Simulation summary

InNbTaC (space group P$\bar{3}$m1) / MACE-MPA-0 (machine-learned potential) / unit cell volume (Z = 2) 129.0 Å³
Ga$_2$SbP (space group Pmc2$_1$) / BEEF-vdW / unit cell volume 203.5 Å³ / number of formula units Z 2
Pa$_2$PbO$_6$ (space group I4/mmm) / DFT-r2SCAN / unit cell volume (18 atoms) 251.8 Å³
ordered Cd$_{0.75}$Zn$_{0.25}$Te$_{0.75}$Se$_{0.25}$ (space group Amm2) / Stillinger-Weber (force field) / unit cell volume 494.4 Å³ / number of atoms in the cell 16 / volume per atom 30.90 Å³
Al7As5Sb2 (space group R3m) / PET-OMAD-S+D3(BJ) (machine-learned potential) / unit cell volume (hexagonal axes) 1001 Å³ / number of formula units Z 3 / volume per atom 23.83 Å³
WSe$_3$ (space group P4/ncc) / revTPSS / unit cell volume (16 atoms) 482.1 Å³
C$_{13}$H$_{15}$NO$_4$ (space group P$\bar{1}$) / r²SCAN+rVV10 / unit cell volume (Z = 2) 583.4 Å³ / volume per atom 8.840 Å³
LiMoTiZr (space group F$\bar{4}$3m) / MS-PBEl / unit cell volume 272.1 Å³ / number of atoms in the cell 16 / volume per atom 17.00 Å³
Ga$_3$Al$_2$ScAs$_6$ (space group P31m) / DFT-PBE / unit cell volume (Z = 1) 295.4 Å³
ScSiSb (space group P4/nmm) / DFT-r2SCAN / unit cell volume 123.4 Å³ / number of formula units Z 2 / volume per atom 20.57 Å³
Zn$_3$Cu$_3$P$_4$ (space group P$\bar{4}$3m) / PET-OMAD-S (machine-learned potential) / unit cell volume 161.5 Å³ / number of atoms in the cell 10 / volume per atom 16.15 Å³
HfZrO4 (space group I-4m2) / PET-OMat-S (machine-learned potential) / unit cell volume 172.4 Å³ / number of atoms in the cell 12
ordered Sc$_{0.5}$Ga$_{0.5}$N (space group Fd$\bar{3}$m) / DFT-PBEsol / unit cell volume 660.0 Å³ / number of atoms in the cell 64
Ge$_2$As$_2$STe$_4$ (space group R3m) / rev-vdW-DF2 / unit cell volume (hexagonal axes) 721.4 Å³ / number of atoms in the cell 27 / volume per atom 26.72 Å³
LuYO$_3$ (space group R3c) / DFT-PBEsol / unit cell volume (hexagonal axes) 414.6 Å³ / number of atoms in the cell 30
BClBrI (space group P21/m) / PET-MAD-S 1.6+D3(BJ) (machine-learned potential) / unit cell volume 254.1 Å³ / number of formula units Z 2
Sr2ZnO2Br2 (space group C2/m) / MACE-MPA-0 (machine-learned potential) / unit cell volume 313.4 Å³ / number of formula units Z 2 / volume per atom 22.38 Å³
trirutile MgSb$_2$O$_6$ / DFT-HSE06 / unit cell volume 200.9 Å³ / number of atoms in the cell 18
CuCaO$_2$ (space group P4/mmm) / r²SCAN+U / unit cell volume 46.72 Å³ / number of atoms in the cell 4 / volume per atom 11.68 Å³
InAlPAs (space group Cm) / DFT (LDA) / unit cell volume 375.7 Å³ / number of atoms in the cell 16 / volume per atom 23.48 Å³
Mn2Fe2N (space group Cmmm) / DFT-PBEsol / unit cell volume 97.78 Å³ / number of formula units Z 2
Sr2Au4ZnGe3 (space group P-4m2) / DFT-r2SCAN / unit cell volume 212.7 Å³ / number of formula units Z 1 / volume per atom 21.27 Å³
Ir$_3$TiSiGe (space group P$\bar{6}$m2) / DFT-PBEsol / unit cell volume 85.06 Å³ / number of formula units Z 1
Nb$_2$O$_{13}$Se$_4$ (space group Pc) / DFT-HSE06 / unit cell volume (Z = 2) 567.0 Å³
CuPt-ordered GaInSb$_2$ / PET-OMat-S (machine-learned potential) / unit cell volume (hexagonal axes) 399.8 Å³ / number of formula units Z 3 / volume per atom 33.32 Å³
PdZr$_3$Si$_3$ (space group C2/m) / DFT-r2SCAN / unit cell volume 483.8 Å³ / number of formula units Z 4
Co$_3$ZrSc$_2$ (space group P4/mmm) / r²SCAN+rVV10 / unit cell volume 94.26 Å³ / number of atoms in the cell 6
Zn2As3I (space group C2/c) / DFT-PBE / unit cell volume 584.3 Å³ / number of formula units Z 4
ZnInAl10 (space group C2/m) / MACE-MPA-0 (machine-learned potential) / unit cell volume 412.7 Å³ / number of formula units Z 2 / volume per atom 17.20 Å³
Fe$_3$ZnCa$_4$Si$_8$O$_{24}$ (space group P2) / DFT-r2SCAN / unit cell volume 448.0 Å³ / number of atoms in the cell 40
ordered W$_{0.5}$Mo$_{0.5}$Ru (space group P4/mmm) / DFT-r2SCAN / unit cell volume (4 atoms) 58.84 Å³ / volume per atom 14.71 Å³
HgTlBiSnBr4 (space group Cm) / SG4 (remark: doubtful: it relaxed to a cell whose proportions differ from the given one's by over 8%) / unit cell volume (Z = 2) 570.7 Å³